DFT results

According to r2SCAN, Sc4Si3 (space group Cmcm) has a cell volume of 531.2 Å³, a number of atoms in the cell of 28 and a volume per atom of 18.97 Å³.
According to PBE+D3, TaCl3 (space group C2/m) has a cell volume of 367.8 Å³, a number of formula units Z of 4 and a volume per atom of 22.99 Å³.